At the DFT (r2SCAN) level, CrMn₅N₂ (Cmmm, no. 65) shows a net magnetic moment of 0.88 μB/atom.

According to r2SCAN+rVV10, Mg2MnCl6 (C2/m) (spins alternating (110) planes) has a net magnetic moment of 0.00 μB/atom.

At the MVS level, CrNi2AuN (P4/mmm) (remark: not the ground state) shows a net magnetic moment of 0.66 μB/atom.

At the WC level, Mn₃CoSe₄ (P4̄3m, no. 215) (remark: not the ground state) shows a net magnetic moment of 1.48 μB/atom.

At the r2SCAN+rVV10 level, ordered Cd₀.₈Zn₀.₂Te (R3m, no. 160) shows a net magnetic moment of 0.00 μB/atom.

According to DFT (r2SCAN), ZrMn₂SiC (Cmcm, no. 63) has a net magnetic moment of 0.00 μB/atom.

At the SCAN+rVV10 level, Co₂Ag₃Ir₃ (Amm2, no. 38) shows a net magnetic moment of 0.67 μB/atom.

At the DFT (r2SCAN) level, Ca₂TaSbO₇ (Imma, no. 74) shows a net magnetic moment of 0.00 μB/atom.